* Ca$_{2}$Mn$_{3}$O$_{8}$ (C2/m): HSE06 with independent particles, at long wavelengths long-wavelength birefringence in the independent-particle approximation with HSE06 bands 0.153, HSE06 independent-particle refractive index in the long-wavelength limit 2.16